hexagonal ZrCoC (P-62m), (10-10)-oriented surface, 5.1-Å-thick slab | r2SCAN+SOC | density of states within about 0.2 eV of the Fermi level 0.463 states/eV per atom | largest spin moment on one atom 1.619 μB | largest orbital moment on one atom, in size 0.065 μB
tetragonal MoNi<sub>4</sub> (I4/m) | optB86b-vdW | density of states within about 0.2 eV of the Fermi level 1.044 states/eV per atom
orthorhombic Ti<sub>5</sub>Ir (Cmmm) | optB86b-vdW | density of states within about 0.2 eV of the Fermi level 1.396 states/eV per atom
AuCu2Zn (P4/mmm) | WC | density of states within about 0.2 eV of the Fermi level 0.307 states/eV per atom | mean Fermi velocity 9.840 10⁵ m/s
LuAuGe (P63mc), +2% uniaxial strain along [1-100], other dimensions held | hybrid DFT (HSE06) | density of states within about 0.2 eV of the Fermi level 0.099 states/eV per atom
monoclinic Pt<sub>6</sub>CdAg<sub>3</sub> (Pm), (010) in-plane biaxial strain of +2.25% | DFT (LDA) | density of states within about 0.2 eV of the Fermi level 0.665 states/eV per atom
tetragonal HfPdCuSn<sub>2</sub> (I-4m2) | hybrid DFT (HSE06) | density of states within about 0.2 eV of the Fermi level 0.293 states/eV per atom
tetragonal Cd<sub>2</sub>ScPd<sub>3</sub> (P4/mmm) | BEEF-vdW | density of states within about 0.2 eV of the Fermi level 0.432 states/eV per atom